First-principles data

[r²SCAN with HSE06's shift] non-crystalline Si0.51Al0.23B0.16Ca0.1O1.057N0.432 (remark: a learned potential made the glass): calculated Tauc gap = 5.242 eV, refractive index at 633 nm = 1.691
[r²SCAN+rVV10 with HSE06 band edges] Cd5TeS4 in I-4m2, Li on Cd's site, site 4e at 0 0 0.41: transition level above valence band (0/-1) = 0.09 eV, transition level below conduction band (0/-1) = 1.29 eV
[r²SCAN+rVV10] β-silicon nitride in P63/m: shear modulus = 130 GPa, Young's modulus = 334 GPa [expt.: shear modulus 123 GPa (β), Young's modulus 300 GPa (ceramic, hot-pressed, fully dense)]
[PBEsol] B19 PtTi, +3% strain applied along the [001] axis: lowest optical phonon at the zone centre (negative if imaginary) = 64.74 cm⁻¹
[r2SCAN] cubic calcium hexafluoroplumbate (CaPbF6) in Fm-3m: electron density of states mass = 1.0 m_e, effective density of conduction states at 300 K = 2.5e+19 per cm³, hole mass = 5.6 m_e, hole density of states mass = 21 m_e, effective density of valence states at 300 K = 2.4e+21 per cm³, distance to the next valence band = 0.00 eV
[revPBE] cubic cerium(IV) oxide: formation energy = -3.3 eV/atom [expt.: formation enthalpy -1088.7 kJ/mol, or -3.7612 eV/atom (cerianite, 298.15 K)]
[r2SCAN] orthorhombic B2NiY in Amm2, under uniaxial strain of +2.25% in the [100] direction, other dimensions fixed: lowest optical phonon at the zone centre (negative if imaginary) = 140.6 cm⁻¹
[r2SCAN] rhombohedral Ag2AlAu4Ca in R-3m: resistivity times mean free path along worst axis = 22.6 ×10⁻¹⁶ Ω m²
[vdW-DF3-opt2] Nb5MoPt4 in P4/mmm: volume = 17 Å³/atom
[r2SCAN] tetragonal GaLaNiRhSb in P4/nmm: formation energy = -0.8 eV/atom
[r²SCAN+rVV10] monoclinic AgSrTe3V in P21/m: mean Bader basin volume (Ag) = 20.0 Å³, mean Bader basin volume (Sr) = 20.0 Å³, mean Bader basin volume (V) = 12.8 Å³, mean Bader basin volume (Te) = 37.1 Å³
[r2SCAN] rhombohedral sodium niobium oxide in R3c, absolute temperature 600 K: lattice thermal conductivity (a) = 2.3 W/(m K), lattice thermal conductivity (b) = 2.3 W/(m K), lattice thermal conductivity (c) = 2.3 W/(m K)
[r²SCAN+U+rVV10] monoclinic AgBr4V in C2/c: energy above hull = 40 meV/atom, density = 4.98 g/cm³
[r²SCAN+rVV10] Dy3Sb2Te in Immm, (103) surface: surface energy = 0.7 J/m2
[r2SCAN] monoclinic Cu2Ga2S3Te(1 1 -1) surface in C2, Ga-terminated, with 2 S beneath, from the bulk band edges: surface electron affinity = 4.3 eV
[r²SCAN+U] monoclinic Li2NiO3 in C2/m: energy above hull = 0.0 meV/atom, density = 4.24 g/cm³
[r2SCAN] orthorhombic tantalum hemicarbide (Ta2C) in Pbcn: mean Bader charge (Ta) = 1.05 e, mean Bader charge (C) = -2.10 e
[r²SCAN with spin–orbit coupling] tetragonal GeLa2O8W in I-4, free holes (remark: The holes are so heavy that they may hop rather than move in bands, which the calculation assumes): Seebeck coefficient at 300 K (doping 1e+18 per cm³) = 780 μV/K, Seebeck coefficient at 300 K (doping 1e+19 per cm³) = 581 μV/K, Seebeck coefficient at 300 K (doping 1e+20 per cm³) = 383 μV/K, Seebeck coefficient at 300 K (doping 1e+21 per cm³) = 188 μV/K
[r²SCAN+U] tetragonal F8Tl3U in I4/mmm: site moments (U) = 0.88 μB
[r2SCAN] monoclinic AuCl2INaRb3 in Pm: calculated smallest direct gap = 3.624 eV
[r²SCAN with HSE06 band edges] zinc(II) selenide (ZnSe), Zr at the Zn position (ZrZn), optimal growth conditions for forming the defect (remark: further charges may be stable): formation energy with Fermi level at valence band top (charge +2) = -0.98 eV, formation energy with Fermi level at valence band top (charge +1) = 0.37 eV, formation energy with Fermi level at valence band top (charge 0) = 2.53 eV
[r2SCAN] hexagonal Cs3HfLu3O8(0001) surface in P63/m: surface energy = 0.2 J/m2
[r2SCAN] trigonal CuH6IrK2 in P-3m1: lowest optical phonon at the zone centre (negative if imaginary) = -52.25 cm⁻¹
[r2SCAN] rhombohedral Al4AuCaGe2(10-11) surface in R-3m, terminated by a half layer of Ca, with Al beneath: surface energy = 1.1 J/m2
[HSE06 with spin–orbit coupling] Bi2MgO6 in P42/mnm: undoped carriers of each sign (600 K) = 9e+14 per cm³, undoped carriers of each sign (900 K) = 6.3e+16 per cm³
[r2SCAN] orthorhombic AlGe2Ho2(1 2 1) surface in Immm: surface energy = 1.1 J/m2
[r²SCAN+rVV10 with HSE06 band edges] ZnPtF6(01-12) deposited on Sr3P2O8(0001): valence offset (film less substrate) = -2.81 eV, conduction offset (film less substrate) = -6.07 eV
[r2SCAN] rhombohedral Hf4O15Pb5Zr in R-3, neutral O vacancy (VO): change of the net moment by a vacancy = 0.00 μB
[r2SCAN] tetragonal O6Sr3Y2 in I4/mmm: field gradient Vzz (Y) = 16.1 ×10²¹ V/m², field gradient's asymmetry (Y) = 0.00
[r2SCAN] Pd2Ag in I4/mmm: colour CIELAB (L*) = 83, colour CIELAB (a*) = 0.00, colour CIELAB (b*) = 6, colour CIELAB (C*) = 6
[r2SCAN] monoclinic Cu9Ga4Li2NiS16 in Pm: density = 4.11 g/cm³, energy above competing phases = 32 meV/atom, cohesive energy = 3.78 eV/atom, states at Fermi level = 0.48 per eV per atom
[r2SCAN] orthorhombic GaPd2Y6 in Immm: unscreened plasma energy of free electrons = 1.60 eV, least unscreened plasma energy over polarisations = 1.43 eV, lowest plasmon = 12.25 eV, plasmonic quality −ε1/ε2 at 633 nm = 0.19, sunlight absorbed by an opaque piece = 43 %, daylight through a 10 nm film = 28 %